Simulation summary

With r²SCAN, we obtain for VW2Ir3 (space group Pmmm) a field gradient Vzz (V) of -2.49 ×10²¹ V/m², a field gradient's asymmetry (V) of 0.58, a quadrupole coupling size (V) of 3.13 MHz, a highest NQR line (V) of 0.648 MHz, a field gradient Vzz (W) of -4.83 ×10²¹ V/m² and a field gradient's asymmetry (W) of 0.84. Calculations on Ti₂AlB₆ (space group P6/mmm, hexagonal) with r²SCAN yield a field gradient Vzz (Ti) of 1.87 ×10²¹ V/m², a field gradient's asymmetry (Ti) of 0.00, a quadrupole coupling size (Ti) of 11.2 MHz, a highest NQR line (Ti) of 2.40 MHz, a field gradient Vzz (Al) of 0.69 ×10²¹ V/m² and a field gradient's asymmetry (Al) of 0.00. Calculations on NaRu(CO₃)₂ (space group R3̄, rhombohedral) with r²SCAN yield a field gradient Vzz (Na) of -0.95 ×10²¹ V/m², a field gradient's asymmetry (Na) of 0.02, a quadrupole coupling size (Na) of 2.38 MHz, a highest NQR line (Na) of 1.19 MHz, a field gradient Vzz (Ru) of 19.7 ×10²¹ V/m² and a field gradient's asymmetry (Ru) of 0.11. With r²SCAN, we obtain for FeAl₃ (space group Cmcm, orthorhombic) a field gradient Vzz (Fe) of -1.40 ×10²¹ V/m² and a field gradient's asymmetry (Fe) of 0.45. With r²SCAN, we obtain for NaPr₂OsO₆ (space group P2₁/c, monoclinic) a field gradient Vzz (Na) of 0.56 ×10²¹ V/m², a field gradient's asymmetry (Na) of 0.75, a quadrupole coupling size (Na) of 1.41 MHz and a highest NQR line (Na) of 0.768 MHz. With r²SCAN, we obtain for ScHfZn₂ (space group P4/mmm, tetragonal) a field gradient Vzz (Sc) of 1.66 ×10²¹ V/m², a field gradient's asymmetry (Sc) of 0.00, a quadrupole coupling size (Sc) of 8.82 MHz, a highest NQR line (Sc) of 1.89 MHz, a field gradient Vzz (Hf) of -9.66 ×10²¹ V/m² and a field gradient's asymmetry (Hf) of 0.00. With r²SCAN, we obtain for Ba₂Mg₆AgAl (space group R3̄m, rhombohedral) a field gradient Vzz (Ba) of -5.33 ×10²¹ V/m², a field gradient's asymmetry (Ba) of 0.00, a quadrupole coupling size (Ba) of 30.4 MHz, a highest NQR line (Ba) of 15.2 MHz, a field gradient Vzz (Mg) of -1.86 ×10²¹ V/m² and a field gradient's asymmetry (Mg) of 0.05. Calculations on Nd₃CuSnS₇ (space group P6₃, hexagonal) with r²SCAN yield a field gradient Vzz (Cu) of 8.58 ×10²¹ V/m², a field gradient's asymmetry (Cu) of 0.00, a quadrupole coupling size (Cu) of 45.7 MHz, a highest NQR line (Cu) of 22.8 MHz, a field gradient Vzz (Sn) of -3.06 ×10²¹ V/m² and a field gradient's asymmetry (Sn) of 0.00. Calculations on LiCoPtS₄ (space group Imma, orthorhombic) with r²SCAN yield a field gradient Vzz (Li) of -0.051 ×10²¹ V/m², a field gradient's asymmetry (Li) of 0.86, a quadrupole coupling size (Li) of 0.050 MHz, a highest NQR line (Li) of 0.028 MHz, a field gradient Vzz (Co) of -2.42 ×10²¹ V/m² and a field gradient's asymmetry (Co) of 0.61. Calculations on Li₃CeCl₇ (space group Cm, monoclinic) with r2SCAN+rVV10 yield a field gradient Vzz (Ce) of 6.73 ×10²¹ V/m² and a field gradient's asymmetry (Ce) of 0.35. With r²SCAN, we obtain for Ag₂Au₈Bi (space group C2/m, monoclinic) a field gradient Vzz (Ag) of 4.33 ×10²¹ V/m², a field gradient's asymmetry (Ag) of 0.59, a field gradient Vzz (Bi) of 10.3 ×10²¹ V/m², a quadrupole coupling size (Bi) of 105 MHz and a highest NQR line (Bi) of 17.5 MHz. Calculations on VFe₃Ir₁₂ (space group P4/mmm, tetragonal) with r²SCAN yield a field gradient Vzz (V) of -0.17 ×10²¹ V/m², a field gradient's asymmetry (V) of 0.14, a quadrupole coupling size (V) of 0.213 MHz and a highest NQR line (V) of 0.045 MHz. With r2SCAN+rVV10, we obtain for Ag₆BiCl₁₂ (space group R3̄, rhombohedral) a field gradient Vzz (Ag) of -2.99 ×10²¹ V/m², a field gradient's asymmetry (Ag) of 0.49, a field gradient Vzz (Bi) of 4.10 ×10²¹ V/m², a field gradient's asymmetry (Bi) of 0.00, a quadrupole coupling size (Bi) of 41.8 MHz and a highest NQR line (Bi) of 6.97 MHz. With r²SCAN, we obtain for Na₂AgAlP₂ (space group Ibam, orthorhombic) a field gradient Vzz (Al) of 0.71 ×10²¹ V/m², a field gradient's asymmetry (Al) of 0.73, a quadrupole coupling size (Al) of 2.51 MHz, a highest NQR line (Al) of 0.694 MHz, a field gradient Vzz (P) of -1.33 ×10²¹ V/m² and a field gradient's asymmetry (P) of 0.47. Calculations on Hf3Mn2Ga4 (space group C2/m) with r²SCAN yield a field gradient Vzz (Mn) of 5.48 ×10²¹ V/m², a field gradient's asymmetry (Mn) of 0.09, a quadrupole coupling size (Mn) of 43.7 MHz and a highest NQR line (Mn) of 13.1 MHz. With r²SCAN, we obtain for Sr2PdAl3 (space group R-3m) a field gradient Vzz (Sr) of -0.20 ×10²¹ V/m², a field gradient's asymmetry (Sr) of 0.00, a quadrupole coupling size (Sr) of 1.47 MHz, a highest NQR line (Sr) of 0.245 MHz, a field gradient Vzz (Pd) of -3.05 ×10²¹ V/m² and a field gradient's asymmetry (Pd) of 0.00. With r²SCAN, we obtain for LaPdPtZn (space group R3m, rhombohedral) a field gradient Vzz (La) of -9.50 ×10²¹ V/m², a field gradient's asymmetry (La) of 0.00, a quadrupole coupling size (La) of 47.3 MHz, a highest NQR line (La) of 10.1 MHz, a field gradient Vzz (Pd) of 8.66 ×10²¹ V/m² and a field gradient's asymmetry (Pd) of 0.00. Calculations on Na2Tm2US6 (space group C2/m) with r²SCAN yield a field gradient Vzz (Na) of -0.185 ×10²¹ V/m², a field gradient's asymmetry (Na) of 0.22, a quadrupole coupling size (Na) of 0.465 MHz and a highest NQR line (Na) of 0.234 MHz. Calculations on Rb₃Mn₂Cl₇ (space group I4/mmm, tetragonal) with r2SCAN+U+rVV10 yield a field gradient Vzz (Mn) of -0.88 ×10²¹ V/m², a field gradient's asymmetry (Mn) of 0.00, a quadrupole coupling size (Mn) of 6.99 MHz and a highest NQR line (Mn) of 2.10 MHz. Calculations on CaPbO₃ (space group Pnma, orthorhombic) with r²SCAN yield a field gradient Vzz (Ca) of -3.26 ×10²¹ V/m², a field gradient's asymmetry (Ca) of 0.57, a quadrupole coupling size (Ca) of 3.22 MHz, a highest NQR line (Ca) of 0.665 MHz, a field gradient Vzz (Pb) of 6.47 ×10²¹ V/m² and a field gradient's asymmetry (Pb) of 0.49. Calculations on NiAs-type MgTe with r2SCAN+rVV10 yield a field gradient Vzz (Mg) of -0.134 ×10²¹ V/m², a field gradient's asymmetry (Mg) of 0.00, a quadrupole coupling size (Mg) of 0.647 MHz, a highest NQR line (Mg) of 0.194 MHz, a field gradient Vzz (Te) of -0.75 ×10²¹ V/m² and a field gradient's asymmetry (Te) of 0.00. With r²SCAN, we obtain for Sc₃AuGa₅ (space group P6̄2m, hexagonal) a field gradient Vzz (Sc) of -2.26 ×10²¹ V/m², a field gradient's asymmetry (Sc) of 0.13, a quadrupole coupling size (Sc) of 12.0 MHz and a highest NQR line (Sc) of 2.57 MHz. Calculations on WFe₂Ni₆ (space group C2/m, monoclinic) with r²SCAN yield a field gradient Vzz (W) of 2.00 ×10²¹ V/m², a field gradient's asymmetry (W) of 0.59, a field gradient Vzz (Fe) of -1.77 ×10²¹ V/m² and a field gradient's asymmetry (Fe) of 0.73. Calculations on Pd₇O₈ (space group Pm3̄, cubic) with r²SCAN yield a field gradient Vzz (O) of -7.34 ×10²¹ V/m², a field gradient's asymmetry (O) of 0.00, a quadrupole coupling size (O) of 4.55 MHz and a highest NQR line (O) of 1.36 MHz.